DFT results

## zinc gold oxide ZnAuO₂ in No. 166
r2SCAN results
remark: metallic, and in good metals electrons carry most of the heat
K/G: 3.65
longitudinal acoustic velocity: 4.52 km/s
transverse sound velocity: 2.03 km/s
average sound velocity: 2.29 km/s
characteristic Debye temperature Θ: 296 K
κ_min: 0.90 W/m·K

## HoHS in No. 187
r2SCAN results
electron effective mass for density of states calculations: 0.31 mₑ
effective density of states in the conduction band at 300 K: 4.4e+18 cm^-3
CB1–CB2 separation: 2.24 eV
hole effective mass m_h*: 0.26 mₑ
DOS effective mass m*_DOS (holes): 0.33 mₑ
effective density of states in the valence band at 300 K: 4.7e+18 cm^-3

## Cs2RbNpCl6 in P21/c
HSE06 results
computed band gap: 3.8 eV

## Ta-Nb-Mo compound TaNbMo₆ in No. 123
r2SCAN results
resistivity–mean free path product along the worst axis: 8.36 ×10⁻¹⁶ Ω m²

## P4₂/nmc ZrO₂(001) covered by Ia3̄ Mg₃P₂(100)
r2SCAN+rVV10 results
interface separation energy: 1.56 J/m2
minimum interfacial distance: 1.99 angstrom
interface dipole: 0.08 eV

## iron iridium antimonide FeIrSb₆ in No. 12
r2SCAN+rVV10 results
Fe spin moment magnitude (with SOC): 1.49 μB

## K2LiScBr6 in P4/mbm
M06 results
strong optical absorption onset E_onset at 10 μm⁻¹: 4.717 eV
spectral reflectance at 589 nm: 8.325 %
refractive index n (λ = 589 nm): 1.811
optical extinction coefficient at a wavelength of 589 nm: 0.000
refractive index n (λ = 193 nm): 1.723
optical extinction coefficient at a wavelength of 193 nm: 0.434

## V3Mn8Ga in P3m1
r2SCAN results
remark: metallic, and in good metals electrons carry most of the heat
K/G: 1.13
longitudinal acoustic velocity: 4.84 km/s
transverse sound velocity: 3.09 km/s
average sound velocity: 3.39 km/s
characteristic Debye temperature Θ: 426 K
κ_min: 1.1 W/m·K